Na3Mg2BiO6 in C2/m was studied in r2SCAN meta-GGA (remark: doubtful), where its hole mass (harmonic mean over directions) equals 2.994 m_e.
Within optPBE-vdW, TaNbNiAl5 in Pmm2 is found to have a formation energy of -0.32 eV/atom.
B2 TiRu in Pm-3m was studied in r2SCAN meta-GGA, where its colour CIELAB (L*) equals 82, its colour CIELAB (a*) equals 0.00, its colour CIELAB (b*) equals -3 and its colour CIELAB (C*) equals 3.
Rb3BAs2 in C2/c (at a pressure of 4.5 GPa) was studied in HSE06 hybrid DFT, where its lowest optical phonon at the zone centre (negative if imaginary) equals 45.99 cm⁻¹.